Computed values

| Compound | Space group | Case | Functional | Result |
|---|---|---|---|---|
| rock-salt HfN | - | - | Eliashberg theory (on r²SCAN's linear response, with PBEsol's spin-orbit correction) | coherence length without defects in r2SCAN, with any correction for spin-orbit coupling 55 nm; product of λ and the phonons' mean square energy in r2SCAN, with any correction for spin-orbit coupling 1195 meV²; logarithmic mean energy of the phonons that couple in r2SCAN, with any correction for spin-orbit coupling 22.2 meV |
| tetragonal PdBi2 | I4/mmm | spin-orbit: if heavy | Eliashberg theory (on r²SCAN's linear response, with PBEsol's spin-orbit correction) | coherence length without defects in r2SCAN, with any correction for spin-orbit coupling 40 nm; spread of the superconducting gap over the Fermi surface in r2SCAN, with any correction for spin-orbit coupling 26 %; product of λ and the phonons' mean square energy in r2SCAN, with any correction for spin-orbit coupling 65 meV² |